BiGaSn2 [I-42d, tetragonal] was studied in r²SCAN+rVV10, where its total spin moment equals 0.00 μB/formula unit. Al4Si [I4/m] was studied in r2SCAN meta-GGA, where its total spin moment equals 0.00 μB/formula unit. Ba3Cr2O8 [R-3m, rhombohedral] was studied in PBE0 (remark: in its own antiferromagnetic order), where its total spin moment equals 0.00 μB/formula unit. Within r2SCAN meta-GGA, Mg8O9 [R-3m, rhombohedral] is found to have a total spin moment of 0.00 μB/formula unit. Within rev-vdW-DF2, NaTe6Zr3 [P-3m1, trigonal] is found to have a total spin moment of 0.00 μB/formula unit. cubic GdNiSb was studied in r2SCAN meta-GGA, where its total spin moment equals 0.00 μB/formula unit. Within r2SCAN meta-GGA, InMoN2 [P-3, trigonal] is found to have a total spin moment of 0.00 μB/formula unit. Within r2SCAN meta-GGA, Co4Pt5 [I4/mmm, tetragonal] is found to have a total spin moment of 10.05 μB/formula unit. Within r2SCAN meta-GGA, Ni11Sb [P-3m1, trigonal] is found to have a total spin moment of 6.69 μB/formula unit. TaVNi2B6 [Amm2] was studied in r2SCAN meta-GGA, where its total spin moment equals 0.00 μB/formula unit. pyrochlore Gd2O7Zr2 was studied in r2SCAN meta-GGA, where its total spin moment equals 0.00 μB/formula unit. Within r2SCAN meta-GGA, Bi4Si3Se12 [I-43d] is found to have a total spin moment of 0.00 μB/formula unit.